Task: estimate the PBEsol+DMFT result for Ti2AlC (space group R-3m).
Answer: electronic specific-heat coefficient γ 3.448 mJ/(mol K²)
As measured, Ti2AlC (MAX phase, P63/mmc) has a Sommerfeld coefficient of 4.6 mJ/(mol K²) (low-temperature heat capacity).

Q: What does r2SCAN give for tetragonal Ti₃Mo₂In (space group P4/mmm)?
A: The E_hull is 39 meV atom⁻¹, the cohesive energy of the solid is 4.82 eV per atom, the D(E_F) is 0.82 per eV per atom, the Sommerfeld constant without mass enhancement is 11.58 mJ/(mol K²) and the mass density is 7.36 g/cc.

Q: What does PBEsol+DMFT give for the tetragonal Pt₃Ni (100) surface (space group I4/mmm) (5.7 Å film)?
A: The electronic specific-heat coefficient γ is 40.36 mJ/(mol K²).

Q: What does PBEsol+DMFT give for FeMn5 (space group P4/mmm)?
A: The electronic specific-heat coefficient γ is 43.428 mJ/(mol K²).

Q: What does r2SCAN give for orthorhombic Ba₃Pt₃Zn (space group Cmcm)?
A: The E_hull is 54 meV atom⁻¹, the cohesive energy of the solid is 4.29 eV per atom, the D(E_F) is 0.55 per eV per atom, the Sommerfeld constant without mass enhancement is 9.03 mJ/(mol K²), the mass density is 9.27 g/cc and the E_form (SOC) is -0.735 eV per atom.

Task: estimate the r2SCAN result for triclinic Li₄WO₅ (space group P-1).
Answer: C_v(50 K) 16 J/(mol K), C_v(100 K) 58 J/(mol K), C_v(200 K) 140 J/(mol K), C_v(298 K) 184 J/(mol K), C_v(600 K) 229 J/(mol K) and C_v(1000 K) 242 J/(mol K)

Task: estimate the r2SCAN result for RbC4N5 (space group P21/c).
Answer: C_v(50 K) 55 J/(mol K), C_v(100 K) 87 J/(mol K), C_v(200 K) 119 J/(mol K), C_v(298 K) 145 J/(mol K), C_v(600 K) 194 J/(mol K) and C_v(1000 K) 222 J/(mol K)

Q: What does r²SCAN+rVV10 give for tetragonal In₂TeS₄ (space group I4/m)?
A: The C_v(50 K) is 56.0 J/(mol K), the C_v(100 K) is 102.9 J/(mol K), the C_v(200 K) is 147.0 J/(mol K), the C_v(298 K) is 161.0 J/(mol K), the C_v(600 K) is 170.8 J/(mol K) and the C_v(1000 K) is 173.6 J/(mol K).

Task: estimate the r2SCAN result for monoclinic CaMg₃Si₄O₁₂ (space group C2).
Answer: phonon entropy at 50 K 8 J/(mol K), phonon entropy at 100 K 48 J/(mol K), phonon entropy at 200 K 164 J/(mol K), phonon entropy at 298 K 278 J/(mol K), phonon entropy at 600 K 548 J/(mol K) and phonon entropy at 1000 K 780 J/(mol K)

Q: What does r2SCAN give for Sc2ZrCu4Si4 (space group Immm)?
A: The E_hull is 0.0 meV atom⁻¹, the cohesive energy of the solid is 5.02 eV per atom, the D(E_F) is 0.29 per eV per atom, the Sommerfeld constant without mass enhancement is 7.5 mJ/(mol K²) and the mass density is 5.58 g/cc.

Task: estimate the r²SCAN+rVV10 result for glassy Si-N-C (32 at.% N and 24 at.% C, balance Si, density 2.489 g/cm³) (remark: a learned potential made the glass).
Answer: lattice vibrational entropy at room temperature 1.34 k_B per atom and zero point energy E_ZP 103 meV atom⁻¹

Task: estimate the r2SCAN result for NbAl3 (space group Pm-3m).
Answer: lowest zone-centre optic mode frequency (negative when imaginary) 223.1 cm^-1, average linear thermal expansion coefficient at room temperature 10.70 ppm/K, Grüneisen parameter at room temperature 1.810, constant-pressure heat capacity (Cp) at room temperature 91.12 J/(mol K) and entropy (298.15 K) 97.84 J/(mol K)